With GGA-PBE, we obtain for Rb2TeCl3Br3 (space group R3m) a hole mass (harmonic mean over directions) of 1.892 m_e.
Calculations on CsI (space group Fm-3m) with GGA-PBEsol yield a hole mass (harmonic mean over directions) of 1.123 m_e, a shear modulus (Hill average) of 4.45 GPa, a Young's modulus (Hill average) of 11.64 GPa, an elastic constant C11 of 24.97 GPa and an elastic constant C12 of 2.59 GPa. In the lab, CsI (CsCl type, Pm-3m) shows a shear modulus of 7.37 GPa (286 K, Hill average of single-crystal elastic constants, ultrasonic pulse). In the lab, CsI (Pm-3m) shows a Young's modulus of 18 GPa.